Computed values

Within LDA, In3GaAlAs5 (Cm) is found to have a volume of the unit cell of 506.6 Å³ and a number of formula units Z of 2.
chalcopyrite copper indium diselenide (I$\bar{4}$2d) was studied in r2SCAN, where its cell volume V equals 393.2 Å³, its number of formula units Z equals 4 and its volume per atom equals 24.57 Å³.
PdZn8 (I4/mmm) was studied in SG4, where its cell volume V (Z = 2) equals 248.1 Å³.
Ce2 O6 Zr1 (P$\bar{3}$m1) was studied in CHGNet 0.3.0 (machine-learned potential), where its volume of the conventional unit cell (9 atoms) equals 115.6 Å³.